Simulation summary

compound; space group; theory; result
Fe-Ni-Ga compound Fe3Ni3Ga2; Pmmm, no. 47; r²SCAN; resistivity times mean free path along worst axis 29.2 ×10⁻¹⁶ Ω m²
Sc-Pd-Ag compound Sc2Pd3Ag4; C2/m, no. 12; r²SCAN; resistivity times mean free path along worst axis 14.8 ×10⁻¹⁶ Ω m²
La-Pd-Bi compound LaPd2Bi; P6_3/mmc, no. 194; r²SCAN; resistivity times mean free path along worst axis 25.4 ×10⁻¹⁶ Ω m²
Sc3NiC4 (scandium nickel carbide); Immm, no. 71; r²SCAN; resistivity times mean free path along worst axis 60.3 ×10⁻¹⁶ Ω m²
Sc3GaS (scandium gallium sulfide); Pnma, no. 62; r²SCAN; resistivity times mean free path along worst axis 147 ×10⁻¹⁶ Ω m²
CuPdRhSe4 (copper palladium rhodium selenide); Imma, no. 74; r²SCAN; resistivity times mean free path along worst axis 77.0 ×10⁻¹⁶ Ω m²
Mn-Cu-Au compound MnCu4Au; Pmmm, no. 47; r²SCAN; resistivity times mean free path along worst axis 22.1 ×10⁻¹⁶ Ω m²
Sr-Ir-Ag compound Sr3IrAg; C2/m, no. 12; r²SCAN; "resistivity times mean free path along worst axis 51.2 ×10⁻¹⁶ Ω m²; spin polarisation of current -10 %"
ordered Zr0.25Ti0.75Zn2; P3m1, no. 156; r²SCAN; "resistivity times mean free path along worst axis 20.1 ×10⁻¹⁶ Ω m²; spin polarisation of current -5 %"
Ca2Ir2Si2B; C2/m, no. 12; r²SCAN; resistivity times mean free path along worst axis 57.7 ×10⁻¹⁶ Ω m²
CaNi2Ga2B (calcium nickel gallium boride); P4/mmm, no. 123; r²SCAN; resistivity times mean free path along worst axis 31.2 ×10⁻¹⁶ Ω m²
La2Ni3Si6 (lanthanum nickel silicide); Cmmm, no. 65; r²SCAN; resistivity times mean free path along worst axis 69.6 ×10⁻¹⁶ Ω m²